Simulation summary

NaCd4P3 (P4/mmm), temperature: 300
functional: PET-OMAD, anharmonic (SCPH), at 300 K (on a structure that the potential relaxed and DFT didn't)
lattice vibrational entropy at T = 300 K (SCPH, ML force field): 328.0 J/(mol K)